Computed values

Ti3Te4 (space group C2/m), dilute Ir solute by r²SCAN+rVV10 (remark: it replaces Te; with a chemical potential of -1.14 eV for the replaced atom) -> heat of solution from its element 0.97 eV
CsCl-type ruthenium monosilicide, dilute-limit S incorporation by r2SCAN meta-GGA (remark: it replaces Si; with a chemical potential of -1.3 eV for the replaced atom) -> heat of solution from its element 1.33 eV
A15 tungsten, dilute-limit Y incorporation by r2SCAN meta-GGA (remark: it replaces W) -> heat of solution from its element 2.75 eV, change of volume 7.1 Å³ per solute atom
ScRh3Si7 (space group R-3c), dilute-limit Ga incorporation by r2SCAN meta-GGA (remark: it replaces Si; with a chemical potential of 0.0 eV for the replaced atom) -> heat of solution from its element -0.29 eV
Y2RhSi2 (space group C2/m), dilute-limit Mg incorporation by r2SCAN meta-GGA (remark: it replaces Si; with a chemical potential of -1.41 eV for the replaced atom) -> heat of solution from its element 0.49 eV
Hf2PdSb3 (space group P-4m2), dilute As solute by r2SCAN meta-GGA (remark: it replaces Pd; with a chemical potential of -1.09 eV for the replaced atom) -> heat of solution from its element -1.77 eV
antiperovskite Ba3SnO (space group Pm-3m), dilute Cu solute by r²SCAN+rVV10 (remark: it replaces Sn; with a chemical potential of -2.71 eV for the replaced atom) -> heat of solution from its element 0.83 eV
Co2B (space group I4/mcm), dilute W solute by r2SCAN meta-GGA (remark: it replaces Co; with a chemical potential of 0.0 eV for the replaced atom) -> heat of solution from its element 0.80 eV
tetragonal SRO (space group I4/mcm), dilute-limit As incorporation by r2SCAN meta-GGA (remark: it replaces Ru; with a chemical potential of -1.12 eV for the replaced atom) -> heat of solution from its element -1.00 eV
Ti6O (space group P-31c), dilute-limit As incorporation by r2SCAN meta-GGA (remark: it replaces Ti; with a chemical potential of -0.03 eV for the replaced atom) -> heat of solution from its element -0.55 eV
Mg5Pd2 (space group P6_3/mmc), dilute-limit Cr incorporation by r2SCAN meta-GGA (remark: it replaces Pd; with a chemical potential of -1.46 eV for the replaced atom) -> heat of solution from its element 0.87 eV
Ti2Ge3Si (space group Pmma), dilute B solute on Si's site by r2SCAN meta-GGA (remark: with a chemical potential of -0.27 eV for the replaced atom) -> heat of solution from its element 1.06 eV
C40 tantalum digermanide, dilute boron replacing germanium by r2SCAN meta-GGA (remark: with a chemical potential of 0.0 eV for the replaced atom) -> heat of solution from its element 1.30 eV
Fe2MnAl (space group I4mm), dilute-limit Zn incorporation by r2SCAN meta-GGA (remark: it replaces Mn; with a chemical potential of -0.05 eV for the replaced atom) -> heat of solution from its element -0.07 eV
NiRhP (space group P4/nmm), dilute Sn solute by r2SCAN meta-GGA (remark: it replaces P; with a chemical potential of -1.65 eV for the replaced atom) -> heat of solution from its element 0.41 eV
TiTaC2 (space group P4/mmm), dilute Al solute by r2SCAN meta-GGA (remark: it replaces Ti; with a chemical potential of -2.14 eV for the replaced atom) -> heat of solution from its element 0.64 eV
L12 FeNi3, dilute-limit Cu incorporation by r2SCAN meta-GGA (remark: it replaces Fe; with a chemical potential of -0.51 eV for the replaced atom) -> heat of solution from its element -0.01 eV
dinickel germanide (space group Pnma), dilute-limit As incorporation by r2SCAN meta-GGA (remark: it replaces Ge; with a chemical potential of -0.4 eV for the replaced atom) -> heat of solution from its element -0.07 eV
hexagonal Mn3Sn, dilute-limit Zr incorporation by r2SCAN meta-GGA (remark: it replaces Mn; with a chemical potential of 0.0 eV for the replaced atom) -> heat of solution from its element -0.49 eV
Ta3Ge (space group I-4), dilute Ga solute by r2SCAN meta-GGA (remark: it replaces Ge; with a chemical potential of -1.24 eV for the replaced atom) -> heat of solution from its element -0.76 eV
titanium monosilicide (space group Cmcm), dilute-limit Ga incorporation by r2SCAN meta-GGA (remark: it replaces Si; with a chemical potential of -0.54 eV for the replaced atom) -> heat of solution from its element -0.09 eV
tricobalt boride (space group Pnma), dilute-limit Pd incorporation by r2SCAN meta-GGA (remark: it replaces Co; with a chemical potential of 0.0 eV for the replaced atom) -> heat of solution from its element 0.36 eV
HfRh (space group Pm-3m), dilute-limit Ba incorporation by r2SCAN meta-GGA (remark: it replaces Hf; with a chemical potential of -0.45 eV for the replaced atom) -> heat of solution from its element 2.08 eV
C40 tantalum disilicide (space group P6_222), dilute-limit Zr incorporation by r2SCAN meta-GGA (remark: it replaces Ta; with a chemical potential of -1.38 eV for the replaced atom) -> heat of solution from its element -1.46 eV
Hf5Al3N (space group P6_3/mcm), dilute-limit Si incorporation by r2SCAN meta-GGA (remark: it replaces Al; with a chemical potential of -0.67 eV for the replaced atom) -> heat of solution from its element -1.72 eV
Pd3Si (space group Pnma), dilute-limit Sr incorporation by r2SCAN meta-GGA (remark: it replaces Pd; with a chemical potential of -0.38 eV for the replaced atom) -> heat of solution from its element 0.36 eV
Ti3ZnN (space group Pm-3m), dilute Cu solute by r2SCAN meta-GGA (remark: it replaces Zn; with a chemical potential of -0.54 eV for the replaced atom) -> heat of solution from its element -0.10 eV
TaW7 (space group P4/mmm), dilute-limit Al incorporation by r2SCAN meta-GGA (remark: it replaces Ta; with a chemical potential of -0.45 eV for the replaced atom) -> heat of solution from its element 0.23 eV
α-SnO (space group P4/nmm), dilute Ru solute by r²SCAN+rVV10 (remark: it replaces Sn; with a chemical potential of 0.0 eV for the replaced atom) -> heat of solution from its element 3.23 eV